Calculated properties

According to r²SCAN, tetragonal SrCaSn₂S₄ (space group No. 99) has a cell volume of 201.6 Å³ and a number of atoms in the cell of 8.
According to PBE, α-Ti has a cell volume (2 atoms) of 34.71 Å³.
At the LDA level, rock-salt ScSb (space group Fm-3m) shows a cell volume of 189.2 Å³, a number of atoms in the cell of 8 and a volume per atom of 23.65 Å³.
At the r²SCAN level, tetragonal Ir₄Cu (space group No. 87) shows a cell volume (Z = 2) of 138.4 Å³.
At the rVV10 level, monoclinic CrPS₄ (space group No. 12) shows a cell volume of 492.7 Å³ and a number of atoms in the cell of 24.
According to LDA, tetragonal MgSc₂Cu (space group No. 123) has a cell volume of 76.42 Å³, a number of atoms in the cell of 4 and a volume per atom of 19.11 Å³.
At the r²SCAN level, monoclinic Ti₄₇VGe₄₇Si (space group No. 6) shows a cell volume (96 atoms) of 1525 Å³.
At the r²SCAN level, orthorhombic Ca₈Mg₅Zn (space group No. 65) shows a cell volume of 903.7 Å³, a number of formula units Z of 2 and a volume per atom of 32.28 Å³.
According to HSE06, rhombohedral KNaSe₆At₂ (space group No. 146) has a cell volume (hexagonal axes) of 1289 Å³, a number of formula units Z of 3 and a volume per atom of 42.96 Å³.
At the PET-OMat-S (machine-learned potential) level, monoclinic SrZrAl₈ (space group No. 12) shows a cell volume of 403.3 Å³ and a number of atoms in the cell of 20.
At the r2SCAN+D3(BJ) level, orthorhombic CsMg₃CdP₃ (space group No. 25) shows a cell volume of 197.9 Å³ and a number of formula units Z of 1.
At the PBE level, tetragonal CrTiVO₆ (space group No. 102) shows a cell volume (Z = 2) of 183.1 Å³.
At the r²SCAN level, rhombohedral Rb₂CaHf₃O₈ (space group No. 160) shows a cell volume (hexagonal axes) of 751.8 Å³ and a number of formula units Z of 3.
According to PBEsol, tetragonal ZrAl₂Si (space group No. 139) has a cell volume (Z = 2) of 131.7 Å³ and a volume per atom of 16.46 Å³.
At the r2SCAN+U level, NiMn2Cl6 (space group P-1) shows a cell volume (18 atoms) of 389.2 Å³.
According to HSE06+D3(BJ), monoclinic SnTeS₄ (space group No. 10) has a cell volume of 134.2 Å³ and a number of atoms in the cell of 6.
According to r²SCAN, orthorhombic PuWC₂ (space group No. 62) has a cell volume (Z = 4) of 208.8 Å³.
At the r2SCAN+rVV10 level, monoclinic Cd₃I₅ (space group No. 12) shows a cell volume of 1195 Å³ and a number of atoms in the cell of 32.
At the r²SCAN level, tetragonal BaCaNi₂Si₂ (space group No. 99) shows a cell volume (6 atoms) of 140.3 Å³.
At the mBEEF level, BeCuGaS3 (space group Cm) shows a cell volume (12 atoms) of 206.6 Å³ and a volume per atom of 17.22 Å³.
At the PBEsol level, orthorhombic ZrO₂ (space group No. 62) shows a cell volume of 139.7 Å³ and a number of atoms in the cell of 12.
According to r2SCAN+D3(BJ)-ATM, rhombohedral PdAu (space group No. 166) has a cell volume (hexagonal axes) of 96.35 Å³, a number of formula units Z of 3 and a volume per atom of 16.06 Å³.
At the PBEsol level, orthorhombic NaBeN (space group No. 64) shows a cell volume (Z = 8) of 261.0 Å³.
At the HSE06 level, orthorhombic CuHgSiPS₂ (space group No. 20) shows a cell volume of 484.6 Å³ and a number of formula units Z of 4.
According to rev-vdW-DF2, trigonal Zr₂TiSn₂Se₁₀ (space group No. 156) has a cell volume of 376.8 Å³ and a number of formula units Z of 1.
According to r2SCAN+D3, (CH4N2)(C2N2S4) (space group P1) has a cell volume (15 atoms) of 230.1 Å³ and a volume per atom of 15.34 Å³.
According to r2SCAN-L, tetragonal WPt₃Zn₂ (space group No. 123) has a cell volume of 89.45 Å³ and a number of atoms in the cell of 6.
At the r2SCAN+U level, Na2Ni3O6 (space group P-1) shows a cell volume of 114.6 Å³ and a number of formula units Z of 1.
According to LDA, rhombohedral Ge₂SiN₄ (space group No. 160) has a cell volume (hexagonal axes, Z = 6) of 382.8 Å³ and a volume per atom of 9.113 Å³.
According to CHGNet 0.3.0 (machine-learned potential), CoNiTi2O6 (space group R3) has a cell volume (hexagonal axes, 30 atoms) of 313.8 Å³ and a volume per atom of 10.46 Å³.
According to PBE, tetragonal NaLaZr₂O₆ (space group No. 123) has a cell volume of 141.4 Å³ and a number of atoms in the cell of 10.
At the r²SCAN level, orthorhombic LaMg₂Pd (space group No. 63) shows a cell volume (Z = 4) of 380.6 Å³.